Simulation summary

- Ga2 Se4 Zn1 (P-42m), conduction electrons: HSE06 + SOC peak thermoelectric power factor per relaxation time at 300 K for a thermopower magnitude of 100 μV/K or more 1.6 ×10¹⁰ W/(m K² s), peak thermoelectric power factor per relaxation time at 600 K for a thermopower magnitude of 100 μV/K or more 7.9 ×10¹⁰ W/(m K² s), peak thermoelectric power factor per relaxation time at 900 K for a thermopower magnitude of 100 μV/K or more 25 ×10¹⁰ W/(m K² s)
- antiperovskite Ba3SnO (Pm-3m), electrons: HSE06 + SOC peak thermoelectric power factor per relaxation time at 600 K for a thermopower magnitude of 100 μV/K or more 9.6 ×10¹⁰ W/(m K² s), peak thermoelectric power factor per relaxation time at 900 K for a thermopower magnitude of 100 μV/K or more 25 ×10¹⁰ W/(m K² s)
- SrTa2O3(PO4)2 (R-3m), electrons: r2SCAN + SOC peak thermoelectric power factor per relaxation time at 300 K for a thermopower magnitude of 100 μV/K or more 4.7 ×10¹⁰ W/(m K² s)
- CsB3O5 (P212121), electrons: r2SCAN + SOC maximum S²σ/τ at 300 K 3.1 ×10¹⁰ W/(m K² s), maximum S²σ/τ at 600 K 8.3 ×10¹⁰ W/(m K² s), maximum S²σ/τ at 900 K 15 ×10¹⁰ W/(m K² s)
- hexagonal ErH3, holes: r2SCAN + SOC (remark: The undoped crystal's own electrons and holes change the coefficient by 10 μV/K or more up to 10¹⁹ per cm³ at 300 K, up to 10²⁰ at 600 K and up to 10²⁰ at 900 K, and the second set's often at heavier doping and lower temperature too. Those values hang on the gap, and on giving electrons and holes the same relaxation time. r2SCAN can close a real gap. In the DFT code and without spin-orbit coupling, HSE06 gives these bands a gap of 0.15 eV) maximum S²σ/τ at 300 K 1.8 ×10¹⁰ W/(m K² s), maximum S²σ/τ at 600 K 5.7 ×10¹⁰ W/(m K² s), maximum S²σ/τ at 900 K 11 ×10¹⁰ W/(m K² s)
- Ge1 N5 Ta1 Y2 (Cmc21), conduction electrons: HSE06 + SOC maximum S²σ/τ at 300 K 3.7 ×10¹⁰ W/(m K² s), maximum S²σ/τ at 600 K 10 ×10¹⁰ W/(m K² s), maximum S²σ/τ at 900 K 19 ×10¹⁰ W/(m K² s)
- Cr1 O4 Zn1 (Cmcm), holes: r2SCAN + SOC peak thermoelectric power factor per relaxation time at 300 K for a thermopower magnitude of 100 μV/K or more 5.7 ×10¹⁰ W/(m K² s)
- beta-GaS (P63/mmc), conduction electrons: HSE06 + SOC maximum S²σ/τ at 300 K 29 ×10¹⁰ W/(m K² s), maximum S²σ/τ at 600 K 55 ×10¹⁰ W/(m K² s), maximum S²σ/τ at 900 K 80 ×10¹⁰ W/(m K² s)